vacancy (CN = 4 site) neighboring Nb and Mg (Y2O3 host, Δμ(O) = −4 eV) | VASP (PBEsol, Makov-Payne) | thermodynamic trap depth for the first electron: 2.11 eV | effective correlation energy U: 0.530 eV | Eb: 0.848 eV
F at a three-coordinated site next to Si in the polar phase of HfO2 (Δμ(O) = −3 eV) | VASP (PBEsol, Makov-Payne) | thermodynamic trap depth for the first electron: 0.544 eV | optical trap depth E_opt for the first electron: 2.37 eV | Eb: 0.195 eV